[r2SCAN with HSE06 band edges] wurtzite SiC, B atom occupying a Si lattice site (BSi), in the growth that favours it most: defect formation energy at mid-gap = 1.31 eV
[r2SCAN+rVV10] C8H8OS2 (P-1): energy above the convex hull = 167 meV/atom, cohesion energy = 4.81 eV atom⁻¹, theoretical density = 1.60 g/cm³